Simulation summary

Pb₂ClF₅ (I4mm) / GLLB-SC / mean electron mass 0.66 electron masses
ordered In₀.₅Al₀.₅S (I-42d) / mBJ+SOC / mean electron mass 0.47 electron masses
Ag₃ScAs₂O₈ (C2/m) / LAK / mean electron mass 0.40 electron masses
monoclinic benzene (C₆H₆), at 0.5 GPa / HSE06+D3 / mean electron mass 1.31 electron masses
BiSb₃Te₆ (R3m) / HSE06 + spin-orbit coupling / mean electron mass 0.23 electron masses
AgP₃S₆ (P2/c) / r²SCAN+rVV10 / mean electron mass 1.30 electron masses
K₃MoP₂O₈ (P-3m1) / r²SCAN+U / mean electron mass 2.70 electron masses
rubidium plutonium chloride Rb₂PuCl₆ (P-3m1) / HISS (remark: doubtful) / mean electron mass 3.94 electron masses
rubidium aluminum phosphide RbAlP (C2/m), +0.8% uniaxial strain along [010] / PBEsol / mean electron mass 0.43 electron masses
CuCAsS (R3m) / mBEEF / mean electron mass 0.78 electron masses
NaTeO₂Br (P2₁/m) / r2SCAN / mean electron mass 1.10 electron masses
lithium lead indium bromide LiPb₂InBr₆ (R3) / r²SCAN+rVV10 / mean electron mass 0.95 electron masses